## Ca2SiF8 (space group C2/m), at 300 K
r²SCAN results
ω at 50% κph accumulation (100 nm grains): 89 1/cm
ω at 90% κph accumulation (100 nm grains): 256 1/cm

## Y₃Cu₃Sb₄ (space group I4̄3d), absolute temperature 300 K
r²SCAN results
ω at 50% κph accumulation (100 nm grains): 56 1/cm
ω at 90% κph accumulation (100 nm grains): 142 1/cm

## Ga₂TeSeS (space group Cc), absolute temperature 600 K
r2SCAN+rVV10 results
ω at 50% κph accumulation (100 nm grains): 33 1/cm
ω at 90% κph accumulation (100 nm grains): 97 1/cm

## CrTaO₄ (space group I4₁md), absolute temperature 600 K
r2SCAN+U results
ω at 50% κph accumulation (100 nm grains): 90 1/cm
ω at 90% κph accumulation (100 nm grains): 302 1/cm

## MnP-type ZrTe (space group Pnma), at 600 K
r²SCAN results
ω at 50% κph accumulation (100 nm grains): 71 1/cm
ω at 90% κph accumulation (100 nm grains): 131 1/cm

## Ba4Ir3NbO12 (space group R-3m), at 600 K
r²SCAN results
ω at 50% κph accumulation (100 nm grains): 67 1/cm
ω at 90% κph accumulation (100 nm grains): 279 1/cm

## MgRuO₄ (space group P2/c), absolute temperature 600 K
r²SCAN results
ω at 50% κph accumulation (100 nm grains): 102 1/cm
ω at 90% κph accumulation (100 nm grains): 285 1/cm

## PtSO₄ (space group P4₂/m), absolute temperature 600 K
r²SCAN results
ω at 50% κph accumulation (100 nm grains): 79 1/cm
ω at 90% κph accumulation (100 nm grains): 177 1/cm

## MgCdTe₂ (space group P3m1), absolute temperature 300 K
r2SCAN+rVV10 results
ω at 50% κph accumulation (100 nm grains): 42 1/cm
ω at 90% κph accumulation (100 nm grains): 78 1/cm

## NaScCl₄ (space group Pbcn), absolute temperature 300 K
r2SCAN+rVV10 results
ω at 50% κph accumulation (100 nm grains): 43 1/cm
ω at 90% κph accumulation (100 nm grains): 177 1/cm

## GeP₂Se₆ (space group R3), absolute temperature 600 K
r2SCAN+rVV10 results
ω at 50% κph accumulation (100 nm grains): 39 1/cm
ω at 90% κph accumulation (100 nm grains): 70 1/cm

## Cs₃BiO₃ (space group P2₁3), absolute temperature 300 K
r2SCAN+rVV10 results
ω at 50% κph accumulation (100 nm grains): 22 1/cm
ω at 90% κph accumulation (100 nm grains): 68 1/cm

## ThNCl (space group P4/nmm), absolute temperature 300 K
r²SCAN results
ω at 50% κph accumulation (100 nm grains): 122 1/cm
ω at 90% κph accumulation (100 nm grains): 446 1/cm

## Ca₂ScSbO₆ (space group P2₁/c), absolute temperature 600 K
r²SCAN results
ω at 50% κph accumulation (100 nm grains): 91 1/cm
ω at 90% κph accumulation (100 nm grains): 280 1/cm

## La₆CrGe₂S₁₄ (space group P1), absolute temperature 300 K
r²SCAN results
ω at 50% κph accumulation (100 nm grains): 39 1/cm
ω at 90% κph accumulation (100 nm grains): 90 1/cm

## YCrTiO₅ (space group Pbam), absolute temperature 300 K
r2SCAN+U results
ω at 50% κph accumulation (100 nm grains): 92 1/cm
ω at 90% κph accumulation (100 nm grains): 320 1/cm